Simulation summary

ordered Zn0.5Hg0.5S (P-4m2) by Stillinger-Weber (force field) → conventional cell volume (4 atoms) 89.23 Å³, volume per atom 22.31 Å³